Computed values

Task: estimate the DFT-PBEsol result for K2NaLiAg4I8 (space group P222).
Answer: cell volume 564.3 Å³ and number of atoms in the cell 16

Q: What does DFT-r2SCAN give for HfPd3Si5 (space group Imm2)?
A: The cell volume (Z = 2) is 304.4 Å³.

Q: What does r2SCAN+rVV10 give for In2GeSe (space group R-3m)?
A: The cell volume (hexagonal axes) is 684.0 Å³, the number of atoms in the cell is 24 and the volume per atom is 28.50 Å³.

Q: What does DFT-r2SCAN give for Al4PSb3 (space group Cmmm)?
A: The cell volume is 325.4 Å³, the number of atoms in the cell is 16 and the volume per atom is 20.33 Å³.

Q: What does SevenNet-l3i5 (machine-learned potential) give for spinel CuGa2O4 (remark: not the ground state)?
A: The cell volume is 600.5 Å³ and the number of formula units Z is 8.

Task: estimate the DFT-r2SCAN result for Al17O21N3 (space group P1).
Answer: cell volume 375.2 Å³ and number of formula units Z 1

Task: estimate the DFT-PBEsol result for La2C2Te (space group P3_121).
Answer: cell volume 340.1 Å³ and number of formula units Z 3

Q: What does r2SCAN+rVV10 give for double perovskite LiBa2ReO6 (space group Fm-3m)?
A: The cell volume (40 atoms) is 527.6 Å³ and the volume per atom is 13.19 Å³.

Task: estimate the r2SCAN+rVV10 result for Pb6S5Te (space group P2/m).
Answer: cell volume 329.6 Å³ and number of atoms in the cell 12

Q: What does PET-OMAD-S (machine-learned potential) give for AuCu2GaS4 (space group C2)?
A: The cell volume is 297.7 Å³ and the number of formula units Z is 2.

Task: estimate the DFT (LDA) result for Lu2S2Te (space group Immm).
Answer: cell volume (Z = 2) 262.3 Å³

Task: estimate the DFT-PBE result for YIn2GaN4 (space group Pmm2).
Answer: cell volume (8 atoms) 102.5 Å³ and volume per atom 12.81 Å³